Simulation summary

Ca₂Ti₃O₈ (C2/m) by an optimally tuned hybrid (PBE-based) => min. direct gap minus E_g (optimally tuned hybrid DFT) 0.22 eV, tuned short-range Hartree–Fock exchange fraction 23.6 %, spatial spread of the Wannier orbital on which the hybrid functional is tuned 1.12 Å²
LiBe2BO4 (Pnma) by an optimally tuned hybrid (PBE-based) => min. direct gap minus E_g (optimally tuned hybrid DFT) 0.19 eV, tuned short-range Hartree–Fock exchange fraction 35.7 %, spatial spread of the Wannier orbital on which the hybrid functional is tuned 0.81 Å²